Simulation summary

[DFT-HSE06] Sr2Al2S5 (space group Cmcm): magnetic moment per atom = 0.00 μB per atom